Calculated properties

CrLuSr3O6 (R-3c) was studied in r²SCAN+U shifted to the HSE06 gap, where its ordinary index no at 589 nm (E ⊥ c) equals 1.95 and its RI at 589 nm (along c) equals 2.05.

Within r²SCAN shifted to the HSE06 gap, Pu2HgCuO8 (Pm) is found to have a principal refractive index at 589 nm (46° from a) of 2.45, a RI at 589 nm (43° from the c axis) of 2.77 and a refractive index along the b axis at 589 nm of 3.24.

BiCsGeI6 (P312) was studied in r²SCAN shifted to the HSE06 gap + spin-orbit coupling, where its ordinary index no at 589 nm (E ⊥ c) equals 2.84 and its RI at 589 nm (along c) equals 2.54.

Within r²SCAN+rVV10 shifted to the HSE06 gap, C14H38N8NiO12 (P-1) is found to have a principal refractive index at 589 nm (17° from a) of 1.53, a RI at 589 nm (42° from the c axis) of 1.71 and a RI at 589 nm (48° from the c axis) of 1.78.

Within r²SCAN+rVV10 shifted to the HSE06 gap, Tl2CeGeSe4 (P2/m) is found to have a refractive index along the b axis at 589 nm of 3.83, a RI at 589 nm (49° from the c axis) of 3.89 and a principal refractive index at 589 nm (32° from a) of 4.30.

Cu3Se2O6F2 (C2/m) was studied in r²SCAN+rVV10 shifted to the HSE06 gap, where its RI at 589 nm (44° from the c axis) equals 1.83, its principal refractive index at 589 nm (25° from a) equals 2.08 and its refractive index along the b axis at 589 nm equals 2.11.

Within r²SCAN+rVV10 shifted to the HSE06 gap, C7H12N4O5 (P2_1) is found to have a RI at 589 nm (5° from the c axis) of 1.60, a refractive index along the b axis at 589 nm of 1.61 and a refractive index at 589 nm nearly normal to the bc plane of 1.83.

Hf2MgRb2Se6 (C2/m) was studied in r²SCAN+rVV10 shifted to the HSE06 gap, where its index of refraction at 589 nm for light polarized perpendicular to the ab-plane equals 2.45, its a-axis refractive index at 589 nm equals 2.82 and its refractive index along the b axis at 589 nm equals 2.84.

Within r²SCAN+rVV10 shifted to the HSE06 gap, GdCsSe2 (R-3m) is found to have an ordinary index no at 589 nm (E ⊥ c) of 2.49 and a RI at 589 nm (along c) of 2.37.

Within r²SCAN shifted to the HSE06 gap + spin-orbit coupling, Bi3Li2KS6 (C2/m) is found to have a principal refractive index at 589 nm (31° from a) of 3.15, a RI at 589 nm (43° from the c axis) of 3.74 and a refractive index along the b axis at 589 nm of 3.86.

Within r²SCAN+rVV10 shifted to the HSE06 gap, PaP2O6F2 (P-3m1) is found to have an ordinary index no at 589 nm (E ⊥ c) of 1.65 and a RI at 589 nm (along c) of 1.58.

CdPb2O2I2 (C2/m) was studied in r²SCAN shifted to the HSE06 gap + spin-orbit coupling, where its RI at 589 nm (43° from the c axis) equals 2.48, its refractive index along the b axis at 589 nm equals 2.61 and its principal refractive index at 589 nm (11° from a) equals 2.72.